Pb2Zn2Se3Te (C2) | DFT (r2SCAN) | conventional cell volume (16 atoms): 499.0 Å³ | volume per atom: 31.19 Å³
Sb5AsSe3Te3 (P3m1) | PBE+D3(BJ) | conventional cell volume (12 atoms): 334.4 Å³ | volume per atom: 27.86 Å³
FrMnBr3 (P63/mmc) | DFT-PBEsol (remark: not the ground state) | conventional cell volume (Z = 2): 322.7 Å³
Au3Ag6Sn2Bi (P3m1) | PET-OMat-S (machine-learned potential) | conventional cell volume (Z = 1): 245.1 Å³
HfNi4 (I4/m) | DFT (r2SCAN) | conventional cell volume (Z = 2): 122.8 Å³ | volume per atom: 12.28 Å³
CaCuAsN (P4/nmm) | hybrid DFT (HSE06) | conventional cell volume (Z = 2): 126.1 Å³
Ba2HoOsO6 (Fm-3m) | DFT (r2SCAN) | conventional cell volume: 582.0 Å³ | number of formula units Z: 4
Ta5Al2C3 (R-3m) | DFT-PBEsol | conventional cell volume (hexagonal axes, 30 atoms): 405.0 Å³